First-principles data

| Compound | Space group | Functional | Result |
|---|---|---|---|
| CLa6N2O2 | C2/m | r2SCAN | mean Bader charge (La) 1.46 e; mean Bader charge (C) -2.02 e; mean Bader charge (O) -1.47 e; mean Bader charge (N) -1.83 e |
| Y2NbRu5Si2 | P4/mbm | r2SCAN | mean Bader charge (Y) 1.68 e; mean Bader charge (Nb) 1.19 e; mean Bader charge (Ru) -1.09 e; mean Bader charge (Si) 0.45 e |
| NiS4V2 | Fd-3m | r2SCAN | mean Bader charge (Ni) 0.65 e; mean Bader charge (V) 1.54 e; mean Bader charge (S) -0.93 e |
| Hf2MgZr | P4/mmm | r2SCAN | mean Bader charge (Mg) 1.26 e; mean Bader charge (Hf) -0.92 e; mean Bader charge (Zr) 0.57 e |
| Al2Ga2LaSc | P-3m1 | r2SCAN | mean Bader charge (La) 1.24 e; mean Bader charge (Sc) 1.37 e; mean Bader charge (Ga) -1.85 e; mean Bader charge (Al) 0.55 e |
| Bi2Sr3Tl | Immm | r2SCAN+rVV10 | mean Bader charge (Sr) 1.36 e; mean Bader charge (Tl) -0.60 e; mean Bader charge (Bi) -1.75 e |
| AuCSc2 | P6_3/mmc | r2SCAN | mean Bader charge (Sc) 1.68 e; mean Bader charge (Au) -1.16 e; mean Bader charge (C) -2.21 e |
| Am2BaS4 | Pnma | r2SCAN+rVV10 | mean Bader charge (Ba) 1.47 e; mean Bader charge (Am) 1.75 e; mean Bader charge (S) -1.24 e |
| NaO8S2Tm | P2_1/m | r2SCAN | mean Bader charge (Na) 0.91 e; mean Bader charge (Tm) 2.34 e; mean Bader charge (S) 4.10 e; mean Bader charge (O) -1.43 e |
| GeSe4Y2 | Fd-3m | r2SCAN+rVV10 | mean Bader charge (Y) 1.95 e; mean Bader charge (Ge) 0.82 e; mean Bader charge (Se) -1.18 e |
| CoIr | Pmma | r2SCAN | mean Bader charge (Co) 0.44 e; mean Bader charge (Ir) -0.44 e |
| Cl4KNaRb2 | Imma | r2SCAN+rVV10 | mean Bader charge (Rb) 0.84 e; mean Bader charge (K) 0.84 e; mean Bader charge (Na) 0.90 e; mean Bader charge (Cl) -0.86 e |
| KMnO8S2 | C2/m | r2SCAN+U | mean Bader charge (K) 0.91 e; mean Bader charge (Mn) 1.97 e; mean Bader charge (S) 4.09 e; mean Bader charge (O) -1.38 e |
| Sc3Zn2Al2 | C2/m | r2SCAN | mean Bader charge (Sc) 1.32 e; mean Bader charge (Zn) -1.30 e; mean Bader charge (Al) -0.68 e |
| Mg2GaAl2 | Cmmm | r2SCAN | mean Bader charge (Mg) 1.50 e; mean Bader charge (Ga) -1.48 e; mean Bader charge (Al) -0.76 e |
| Ir2MoNi | Pmmn | r2SCAN | mean Bader charge (Mo) 1.13 e; mean Bader charge (Ni) 0.06 e; mean Bader charge (Ir) -0.60 e |
| YSc2Ni4Ge4 | Immm | r2SCAN | mean Bader charge (Y) 1.68 e; mean Bader charge (Sc) 1.58 e; mean Bader charge (Ni) -0.40 e; mean Bader charge (Ge) -0.80 e |
| RbSSe3 | P-1 | r2SCAN+rVV10 | mean Bader charge (Rb) 0.82 e; mean Bader charge (Se) -0.13 e; mean Bader charge (S) -0.43 e |
| Ge2TeS | P21/m | r2SCAN | mean Bader charge (Ge) 0.66 e; mean Bader charge (Te) -0.43 e; mean Bader charge (S) -0.88 e |
| Dion–Jacobson LaO7RbTa2 | - | r2SCAN | mean Bader charge (Rb) 0.90 e; mean Bader charge (La) 2.20 e; mean Bader charge (Ta) 2.97 e; mean Bader charge (O) -1.29 e |
| YSc3C2Te2 | P3m1 | r2SCAN | mean Bader charge (Y) 1.77 e; mean Bader charge (Sc) 1.71 e; mean Bader charge (C) -2.23 e; mean Bader charge (Te) -1.22 e |
| Ba2Bi2SSc2 | I4/mmm | r2SCAN+rVV10 | mean Bader charge (Ba) 1.16 e; mean Bader charge (Sc) 1.49 e; mean Bader charge (Bi) -1.81 e; mean Bader charge (S) -1.68 e |
| As2AuLa | Pnma | r2SCAN | mean Bader charge (La) 1.63 e; mean Bader charge (Au) -0.30 e; mean Bader charge (As) -0.66 e |
| Ag4PdPt | Pmmm | r2SCAN | mean Bader charge (Pd) -0.19 e; mean Bader charge (Pt) -0.40 e; mean Bader charge (Ag) 0.15 e |
| CuK4NaO2Se | P4/mmm | r2SCAN+rVV10 | mean Bader charge (K) 0.77 e; mean Bader charge (Na) 0.86 e; mean Bader charge (Cu) 0.30 e; mean Bader charge (O) -1.35 e; mean Bader charge (Se) -1.53 e |
| Cs3V2Cl9 | P63/mmc | r2SCAN+U+rVV10 | mean Bader charge (Cs) 0.88 e; mean Bader charge (V) 1.76 e; mean Bader charge (Cl) -0.68 e |
| I8Mg3Mn | R-3m | r2SCAN+U+rVV10 | mean Bader charge (Mg) 1.68 e; mean Bader charge (Mn) 1.22 e; mean Bader charge (I) -0.78 e |
| Mg17PdZn11 | Cm | r2SCAN | mean Bader charge (Mg) 1.42 e; mean Bader charge (Pd) -3.21 e; mean Bader charge (Zn) -1.90 e |
| Ag2Pb5Cl12 | C2/m | r2SCAN+rVV10 | mean Bader charge (Ag) 0.62 e; mean Bader charge (Pb) 1.36 e; mean Bader charge (Cl) -0.67 e |
| Mo2Pt3Rh3 | P-6m2 | r2SCAN | mean Bader charge (Mo) 1.14 e; mean Bader charge (Rh) -0.23 e; mean Bader charge (Pt) -0.53 e |
| Ag5Li5Mg2 | C2/m | r2SCAN | mean Bader charge (Li) 0.85 e; mean Bader charge (Mg) 1.28 e; mean Bader charge (Ag) -1.36 e |
| IrTi4Zn3 | P4/mmm | r2SCAN | mean Bader charge (Ti) 1.26 e; mean Bader charge (Ir) -2.38 e; mean Bader charge (Zn) -0.89 e |